Q: What does r2SCAN+rVV10 give for a Pnma ZrPtGe(100)/Fm-3m CaO(100) junction (remark: this method failed a lab check: work of separation)?
A: The ideal work of separation is 1.60 J/m².

Q: What does r2SCAN+rVV10 give for a P2_13 PtAl(100)/P4_2/mnm RuIn3(001) junction (remark: this method failed a lab check: work of separation)?
A: The ideal work of separation is 2.00 J/m².

Task: estimate the r2SCAN+rVV10 result for P63/mmc Ta4AlC3(0001) on P63/mmc BN(0001) (remark: this method failed a lab check: work of separation).
Answer: ideal work of separation 0.65 J/m²

Q: What does r2SCAN+rVV10 give for Fm-3m NdSe(100) on Fm-3m TaN(100)?
A: The ideal work of separation is 1.17 J/m², the minimum atom–atom distance between film and substrate is 2.54 Å and the contact potential difference V_CPD is -0.572 eV.

Task: estimate the r2SCAN+rVV10 result for a P6_3mc MgTe(10-10)/Pmn2_1 Cu2ZnSiS4(010) junction.
Answer: ideal work of separation 0.34 J/m², minimum atom–atom distance between film and substrate 2.64 Å and interface dipole potential step ΔV 0.58 eV

Q: What does r2SCAN+rVV10 give for Fm-3m Mg2Ge(111) on R3m InGaZnO4(11-20)?
A: The ideal work of separation is 1.78 J/m², the minimum atom–atom distance between film and substrate is 1.95 Å and the interface dipole potential step ΔV is -1.10 eV.

Q: What does r2SCAN+rVV10 give for a P4_12_12 Ti5Si4(101)/P6_422 TaSi2(10-10) junction?
A: The ideal work of separation is 3.60 J/m², the minimum atom–atom distance between film and substrate is 2.36 Å and the contact potential difference V_CPD is 0.64 eV.

Task: estimate the r2SCAN+rVV10 result for a Fm-3m HoTe(100)/Pm-3m BaSnO3(100) junction (remark: this method failed a lab check: work of separation).
Answer: ideal work of separation 3.79 J/m²